DFT results

BaSr2O3 (P-3m1); diffusion Monte Carlo on cohesion (with LDA's fixed nodes, against r²SCAN); DMC correction to E_coh: -0.10 eV atom⁻¹
Ca6Si6O17(OH)2 xonotlite (P-1); diffusion Monte Carlo on cohesion (with LDA's fixed nodes, against r²SCAN); DMC correction to E_coh: -0.05 eV atom⁻¹